DFT results

| crystal | space group | system | method | remark | result |
|---|---|---|---|---|---|
| monoclinic CuBi2SbO6 | P2_1/c | point defect N_O, at (0.36, 0.05, 0.23) on a 4e lattice site | DD-RSH-CAM | further charges may be stable | (0/1-) charge transition level above the VBM 2.22 eV; (0/1-) charge transition level below the CBM 1.59 eV |
| orthorhombic Sn2Ca5As6 | Pbam | point defect As_Sn | r2SCAN+rVV10 with HSE06 band edges | - | (1+/0) charge transition level above the VBM 0.28 eV; (1+/0) charge transition level below the CBM 0.52 eV; (0/1-) charge transition level above the VBM 0.50 eV; (0/1-) charge transition level below the CBM 0.30 eV |
| CuNbO3 | C2/m | Cu vacancy, site 4g at 0 0.15 0 | HSE06 | further charges may be stable | (0/1-) charge transition level above the VBM 0.46 eV; (0/1-) charge transition level below the CBM 1.75 eV |
| triclinic TiZrCa2Si2O10 | P-1 | point defect Li_Ca | DD-RSH-CAM | - | (0/1-) charge transition level above the VBM 2.56 eV; (0/1-) charge transition level below the CBM 4.38 eV |